Within r2SCAN+rVV10, trigonal Cd2YbSb2 (P-3m1, #164) is found to have a plasma energy ħω_p of 1.24 eV, a root mean square (RMS) electron velocity on the Fermi surface of 3.27 ×10⁵ m/s, a ρ0 × λ of 122 ×10⁻¹⁶ Ω m², an ωp,min of 0.86 eV, a maximum plasma frequency of 1.39 eV and a resistivity–mean free path product along the best axis of 106 ×10⁻¹⁶ Ω m².

orthorhombic RbCsAs3 (Fmmm, #69) was studied in r2SCAN+D4, where its formation enthalpy equals -0.54 eV atom⁻¹.

SrCaSCl2 (P2/m) was studied in r2SCAN+rVV10, where its cell volume per atom equals 27.5 Å³/atom.

triclinic vanadium trichloride (VCl3) (P-1, #2) (at T = 600 K) was studied in r2SCAN+U+rVV10, where its median vg of heat-carrying phonons along the direction of lowest κ equals 1.5 km/s and its median heat-carrier lifetime in the least thermally conductive direction equals 6.6 ps.

Within r2SCAN + SOC, hexagonal Ta3CrSe6 (P6_322, #182) is found to have an orbital contribution to the Cr magnetic moment with spins oriented along the c axis of 0.012 Bohr magnetons, an orbital contribution to the Se magnetic moment with spins oriented along the c axis of 0.002 Bohr magnetons, a μ_orb of Cr (spins ∥ [120]) of 0.041 Bohr magnetons and a μ_orb of Se (spins ∥ [120]) of 0.004 Bohr magnetons.

Within r2SCAN+rVV10, monoclinic AlAgTeS (Cc, #9) is found to have a 1D u_rms(Ag) at 298 K of 0.170 angstrom, a 1D u_rms(Al) at 298 K of 0.113 angstrom, a 1D u_rms(Te) at 298 K of 0.120 angstrom and a 1D u_rms(S) at 298 K of 0.119 angstrom.

trigonal RhPdMnO6 (P-31c, #163) was studied in r2SCAN, where its Js equals 0.26 T and its spin polarisation at the Fermi level equals 100 %.

Within r2SCAN, Sm2Ru5Ga9 (I4/mmm) is found to have a DOS at the Fermi level of 0.20 per eV per atom.

Within r2SCAN, orthorhombic RhW (Pmma, #51) is found to have a C11 of 579 GPa, a C12 of 181 GPa, a C13 of 213 GPa, a C22 of 597 GPa, a C23 of 166 GPa and a C33 of 530 GPa.

cubic CoFe15 (Pm-3m, #221) was studied in PBEsol, where its λep (minority spin) equals 0.26 and its electron–phonon transport coupling constant λtr for minority-spin carriers equals 0.28.

orthorhombic AlGaN2(100) [wurtzite (11-20)] with a SiO2(001) (P4_32_12) overlayer was studied in r2SCAN+rVV10, where its closest atomic contact across the interface equals 1.72 angstrom.

Within r2SCAN, Na3PdSc3O8 (R-3m) is found to have a hole effective mass in the ab plane of 1.6 m_e and a m*h,∥c of 26 m_e.